The point defect Gd_Pd in CuPdSbS3 (space group P212121, no. 19) (defect formation energy minimized over growth conditions) was studied in r²SCAN with HSE06 band edges (remark: further charges may be stable), where its defect formation enthalpy with the Fermi energy at midgap equals 1.88 eV.

Within r²SCAN+rVV10, Tl2HgSnTe4 (space group I-42m, no. 121) is found to have a calculated direct band gap of 0.61 eV.

BaRh2Ga2 (space group I4/mmm, no. 139) was studied in DFT-r2SCAN, where its occupation n_4p per Ga atom equals 2.2 and its occupied Ga 4p band center relative to the Fermi level equals -2.62 eV.

Within DFT-r2SCAN, the (111) surface of Co2RhPt (space group P4/mmm) (ending in Co2RhPt over Co2RhPt) is found to have a surface energy of 1.9 J/m².

Sn6SSe2Te3 (space group C2/m) was studied in DFT-PBEsol, where its calculated electronic band gap equals 0.0 eV.

CaC2N2SeS (space group P-1, no. 2) was studied in r²SCAN+SOC (remark: doubtful: it relaxed to a cell whose proportions differ from the given one's by over 8%), where its cell volume per atom equals 18 Å3/atom.

MoMnP (space group P-62m, no. 189) was studied in r²SCAN + SOC, where its magnetic anisotropy constant K equals 0.38 MJ/m³ and its MCA energy equals 0.091 meV per magnetic atom.

monoclinic silicon pyrophosphate (space group P21/c, no. 14) (absolute temperature 300 K) was studied in DFT-r2SCAN, where its median mean free path of heat-carrying phonons equals 18 nm, its median group speed of heat-conducting phonon modes equals 3.6 km s⁻¹ and its median lifetime of the phonons responsible for heat conduction equals 5.2 ps.